Computed values

Within r2SCAN+rVV10, BaCeBr6 (Cc) is found to have a ⟨V_Bader⟩(Ba) of 28.5 Å3, a ⟨V_Bader⟩(Ce) of 18.8 Å3 and a ⟨V_Bader⟩(Br) of 40.0 Å3.